Calculated properties

crystal, symmetry, functional, remark, result
chromium diphosphide, "P-6m2, No. 187", BEEF-vdW, -, conventional cell volume 43.56 Å³; number of formula units Z 1
ordered Hf0.5Zr0.5Ge, "Pmc21, No. 26", r2SCAN, -, conventional cell volume (8 atoms) 147.8 Å³
gray As, R-3m, HSE06+D3(BJ), -, "cell volume (hexagonal axes, 6 atoms) 120.9 Å³"
Ag2CoSnS4, "I-42m, No. 121", PBEsol, -, cell volume 344.0 Å³; number of formula units Z 2
Hf3Al2B4, R32, r2SCAN+SOC, -, cell volume V (hexagonal axes) 334.3 Å³; number of formula units Z 3
luzonite AlGa3As4, P-43m, r2SCAN, -, conventional cell volume 182.2 Å³; number of atoms in the cell 8
Ni3GeS5, "P21/m, No. 11", r2SCAN+rVV10, -, unit cell volume (Z = 2) 309.6 Å³
LaIn2, "P6/mmm, No. 191", MACE-MPA-0 (machine-learned potential), -, cell volume 85.58 Å³; number of atoms in the cell 3; volume per atom 28.53 Å³
HgHfCl6, "R-3, No. 148", r2SCAN+rVV10, -, cell volume (hexagonal axes) 595.2 Å³; number of atoms in the cell 24
C6H16Br4N2Pb, "P21/c, No. 14", r2SCAN+rVV10, -, volume of the conventional unit cell (Z = 2) 755.2 Å³
CrPb4, "Im-3m, No. 229", AM05, not the ground state, conventional cell volume (Z = 2) 284.2 Å³
RbHg2InTe4, "I222, No. 23", r2SCAN+D3(BJ)+SOC, -, cell volume 605.7 Å³; number of formula units Z 2
NaBaAs, P-62m, r2SCAN+rVV10, -, cell volume V 268.4 Å³; number of formula units Z 3; volume per atom 29.82 Å³
BaY2O2, I4/mmm, r2SCAN+rVV10, -, volume of the unit cell 287.5 Å³; number of formula units Z 2
Mg5SSe4, Immm, LDA, -, volume of the unit cell 388.6 Å³; number of formula units Z 2
caesium metavanadate, "Pbcm, No. 57", r2SCAN+rVV10, -, volume of the conventional unit cell (20 atoms) 372.8 Å³
CoFe2Se4, Cm, r2SCAN, -, volume of the conventional unit cell 251.3 Å³; number of formula units Z 2
ZnIn2SiO6, "R3, No. 146", rMS-RPBEl, -, conventional cell volume (hexagonal axes) 333.1 Å³; number of atoms in the cell 30
CsRbLi3Br5, "Cm, No. 8", HSE06, -, unit cell volume (20 atoms) 615.8 Å³
In3GaAsSb3, "R3m, No. 160", LDA, -, cell volume (hexagonal axes) 737.1 Å³; number of formula units Z 3; volume per atom 30.71 Å³
Sc2GaAlO6, "R3, No. 146", SevenNet-0 (machine-learned potential), -, unit cell volume (hexagonal axes) 319.1 Å³; number of atoms in the cell 30; volume per atom 10.64 Å³
Sc3AgAl3Ge2, "P-62m, No. 189", AM05, -, volume of the conventional unit cell (Z = 1) 158.6 Å³
AlInO3, C2/m, MACE-MPA-0 (machine-learned potential), -, unit cell volume 243.7 Å³; number of formula units Z 4; volume per atom 12.19 Å³
MgCdSSe, Cm, r2SCAN, -, conventional cell volume (16 atoms) 411.7 Å³